Calculated properties

Calculations on AuCd2Ga in R3m with r2SCAN+SOC yield a unit cell volume (hexagonal axes) of 259.3 Å³, a number of atoms in the cell of 12 and a volume per atom of 21.61 Å³. With r²SCAN, we obtain for AlGaNi4Ti2 in P-3m1, no. 164 a unit cell volume of 104.2 Å³ and a number of formula units Z of 1. With PET-OMat-S (machine-learned potential), we obtain for Au2CuIn4 in R-3m, no. 166 a unit cell volume (hexagonal axes) of 480.5 Å³, a number of formula units Z of 3 and a volume per atom of 22.88 Å³. Calculations on IrS2 in P42/mnm, no. 136 with r²SCAN yield a unit cell volume of 105.5 Å³ and a number of atoms in the cell of 6. With r2SCAN+rVV10, we obtain for Cd3SSe2 in Cc, no. 9 a unit cell volume of 653.0 Å³ and a number of atoms in the cell of 24. Calculations on KCuNb2S4 in P3m1 with r²SCAN yield a unit cell volume (8 atoms) of 145.7 Å³. Calculations on Ta in Im-3m, no. 229 with optB86b-vdW yield a unit cell volume (2 atoms) of 35.87 Å³ and a volume per atom of 17.93 Å³. Calculations on Br3Rb in R-3m, no. 166 with MACE-MPA-0 (machine-learned potential) yield a unit cell volume (hexagonal axes) of 639.5 Å³ and a number of formula units Z of 3. Calculations on NaMnFeF7 in Imma with r2SCAN+U yield a unit cell volume of 576.8 Å³, a number of formula units Z of 4 and a volume per atom of 14.42 Å³. Calculations on B2CNi2Y in I4/mmm, no. 139 with PET-OMat-S (machine-learned potential) yield a unit cell volume (12 atoms) of 130.3 Å³. Calculations on AuLiO6Sr3 in R-3c, no. 167 with r²SCAN yield a unit cell volume (hexagonal axes, Z = 6) of 905.5 Å³. With GGA-PBEsol, we obtain for In2Al3P2As3 in R3m a unit cell volume (hexagonal axes) of 715.8 Å³ and a number of formula units Z of 3.